Simulation summary

- Sr2ZnAsN (P21/m): r²SCAN shifted to the HSE06 gap refractive index n for 589 nm light polarised at 5° to the c axis 2.87, index of refraction at 589 nm approximately perpendicular to the bc-plane 3.25, refractive index for 589 nm light polarised parallel to the b-axis 3.56
- strontium nitride iodide (Sr2NI) (R-3m, rhombohedral): r²SCAN+rVV10 shifted to the HSE06 gap refractive index at 589 nm (E ⊥ c) 2.32, refractive index along the c axis at 589 nm 2.39
- RaK2F4 (I4_1/amd, tetragonal): r²SCAN shifted to the HSE06 gap refractive index at 589 nm (E ⊥ c) 1.46, refractive index along the c axis at 589 nm 1.47
- RuNa2H6 (Cmcm, orthorhombic): r²SCAN shifted to the HSE06 gap RI at 589 nm (along a) 2.28, refractive index for 589 nm light polarised parallel to the b-axis 2.19, refractive index along the c axis at 589 nm 2.43
- MgN2I2 (C2/m, monoclinic): r²SCAN+rVV10 shifted to the HSE06 gap refractive index n for 589 nm light polarised at 22° to the c axis 1.83, refractive index for 589 nm light polarised parallel to the b-axis 1.89, n (λ = 589 nm, E at 14° to a) 1.93
- Y2Ag2Te3Se (Cm): r²SCAN+rVV10 shifted to the HSE06 gap refractive index n for 589 nm light polarised at 13° to the c axis 3.55, n (λ = 589 nm, E at 13° to a) 3.65, refractive index for 589 nm light polarised parallel to the b-axis 3.65
- bismuth sulfide (Bi2S3) (R-3c, rhombohedral): r²SCAN+rVV10 shifted to the HSE06 gap refractive index at 589 nm (E ⊥ c) 4.42, refractive index along the c axis at 589 nm 4.12
- CsNaMoO4·2H2O (P2_12_12_1, orthorhombic): r²SCAN shifted to the HSE06 gap RI at 589 nm (along a) 1.67, refractive index for 589 nm light polarised parallel to the b-axis 1.69, refractive index along the c axis at 589 nm 1.69